At the r²SCAN+rVV10 level, CaN2Cl2 (C2/m, no. 12) shows a m_e* at 2° from a of 1.2 m_e, an electron effective mass along [010] of 2.1 m_e and an electron effective mass in a direction tilted 2 degrees from the perpendicular to the ab plane of 6.1 m_e. According to r²SCAN+U, RaCuFeCmO5 (P4mm) has a m_n* parallel to the (001) plane of 0.69 m_e. At the r²SCAN+rVV10 level, Ca2SbAt (R-3m) shows a m_n* parallel to the (001) plane of 0.41 m_e and an electron effective mass along c of 0.47 m_e. At the r²SCAN+U+rVV10 level, V2OF7 (Pc) shows an electron effective mass in a direction tilted 4 degrees from the perpendicular to the ab plane of 12 m_e, an electron effective mass along [010] of 29 m_e and a m_e* at 4° from a of 31 m_e. According to r²SCAN+U+rVV10, K2Co(C2O4)2·6H2O (P2_1/c, no. 14) has an electron effective mass along [010] of 2.8 m_e and an effective electron mass in the a direction of 3.1 m_e. According to r²SCAN+rVV10, LaYBr6 (C2/m) has an electron effective mass along [010] of 1.2 m_e, a m_e* (5° from [101]) of 1.7 m_e and a m_e* (5° from [10−1]) of 5.0 m_e. At the r²SCAN+U+rVV10 level, manganese(II) tetrafluoroborate (Mn(BF4)2) (C2/m, no. 12) shows an electron effective mass along [010] of 13 m_e and a m_e* at 14° from a of 49 m_e. At the r²SCAN+rVV10 level, K2TlBr3 (Immm, no. 71) shows an electron effective mass along [010] of 0.21 m_e, an effective electron mass in the a direction of 1.8 m_e and an electron effective mass along c of 9.3 m_e.